[HSE] hexagonal La2O3 (space group P-3m1, no. 164), O_i-F_O (remark: the host may rearrange around F_O–O_i(-3)): pair binding energy for EF at the CBM (positive means attraction) = 1.07 eV
[HSE] AlN, Y_Al-Sc_Al: pair binding energy for EF at the VBM (positive means attraction) = -0.03 eV, pair binding energy for EF at midgap (positive means attraction) = -0.02 eV, pair binding energy for EF at the CBM (positive means attraction) = 0.20 eV, pair binding energy for neutral defects (positive means attraction) = -0.02 eV
[HSE] InP, V_P-O_P (remark: the host may rearrange around O_P–v_P(0)): pair binding energy for EF at the CBM (positive means attraction) = 0.70 eV, pair binding energy for neutral defects (positive means attraction) = 1.10 eV
[r²SCAN] rhombohedral LaAlO3, H_i-F_O: pair binding energy for (F_O-H_i)²⁺ from F_O⁺ + H_i⁺ (positive means attraction) = -0.07 eV
[r²SCAN] Si, C_i-In_Si: pair binding energy for (In_Si-C_i)⁰ from In_Si⁻ + C_i⁺ (positive means attraction) = 1.13 eV, pair binding energy for (In_Si-C_i)⁻ from In_Si⁻ + C_i⁰ (positive means attraction) = 0.82 eV
[HSE] rutile TiO2 (space group P42/mnm), Al on Ti's site next to Mg on Ti's site (remark: sensitive to the host's soft mode): pair binding energy for (Al_Ti-Mg_Ti)⁰ from Al_Ti⁰ + Mg_Ti⁰ (positive means attraction) = 0.71 eV, pair binding energy for (Al_Ti-Mg_Ti)³⁻ from Al_Ti⁻ + Mg_Ti²⁻ (positive means attraction) = 0.11 eV
[HSE] GaAs, V_As-Zn_Ga (remark: v_As can rearrange into a lower defect): pair binding energy for (Zn_Ga-V_As)²⁺ from Zn_Ga⁻ + V_As³⁺ (positive means attraction) = 1.22 eV, pair binding energy for (Zn_Ga-V_As)⁰ from Zn_Ga⁻ + V_As⁺ (positive means attraction) = 0.75 eV
[HSE] ZnO, Zn_i-S_O: pair binding energy for (S_O-Zn_i)²⁺ from S_O⁰ + Zn_i²⁺ (positive means attraction) = 0.24 eV